Compound, Space group, Functional, Result
rutile tin(IV) oxide, No. 136, BLYP, cell volume 80.16 Å³; number of formula units Z 2
rutile-type zirconium(IV) oxide, No. 136, SevenNet-0+D3(BJ) (machine-learned potential), cell volume (Z = 2) 78.87 Å³
Cd3Si2As2Te4, I-42d, r2SCAN+rVV10, cell volume (Z = 4) 1266 Å³
InCuAg, No. 107, hybrid DFT (HSE06), cell volume (6 atoms) 103.3 Å³
La₄Ba₃O₉, No. 164, DFT (r2SCAN), cell volume (Z = 1) 292.3 Å³; volume per atom 18.27 Å³
SnHfSe₂Te₂, No. 6, r2SCAN+D3(BJ), cell volume 177.0 Å³; number of formula units Z 1
Ca5LaN4, C2/m, DFT (r2SCAN), cell volume (20 atoms) 410.6 Å³
AlSc₄C₂S, No. 187, DFT (r2SCAN), cell volume (8 atoms) 133.1 Å³
calcium titanium sulfide (CaTiS₃), No. 99, DFT (PBE), cell volume 120.4 Å³; number of formula units Z 1; volume per atom 24.09 Å³
Bi₂Te₄O₁₁, No. 14, r2SCAN+rVV10, cell volume (68 atoms) 1029 Å³
Sn₃Si₄C₃, No. 8, r2SCAN+D3(BJ)-ATM, cell volume 325.6 Å³; number of formula units Z 2
SnIn₇Au₄, No. 215, MS-PBEl, cell volume 283.0 Å³; number of atoms in the cell 12